We ran MACE-MPA-0 (machine-learned potential) on a H(O) center (site 3 of 3) in thortveitite-type scandium disilicate (1 in 21) and found that its ΔE_sub is 4.71 eV.

We ran r2SCAN+rVV10 on Au substituting for Ta in β-TaNO in P21/c (1 in 8) and found that its ΔE_sub is 10.97 eV.

We ran mBEEF on a Fe(In) center (site 3 of 4) in triclinic In4NP2As in P1, No. 1 (1 in 16) (remark: doubtful: it includes the strain energy of another functional's geometry) and found that its ΔE_sub is 1.40 eV.

When Y substituting for Ta in 1T-TaS2 in P-3m1 (1 in 9) is calculated with rVV10, the ΔE_sub is -1.60 eV.

We ran PBEsol on a Si(Bi) center in rhombohedral BiRhF6 in R-3, No. 148 (1 in 4) and found that its ΔE_sub is -1.36 eV.

When a B(C) center (site 3 of 4) in trigonal TaSi3C4 in P3m1, No. 156 (1 in 16) is calculated with PBEsol, the ΔE_sub is 0.84 eV.

When a Nb(Zr) center in rhombohedral Hf2ZrC2 in R-3m, No. 166 (1 in 7) is calculated with rev-vdW-DF2 (remark: doubtful: it includes the strain energy of another functional's geometry), the ΔE_sub is 0.39 eV.

When a Br(Se) center in rock salt tin selenide (1 in 16) is calculated with SevenNet-l3i5 (machine-learned potential) (remark: doubtful), the ΔE_sub is -0.07 eV.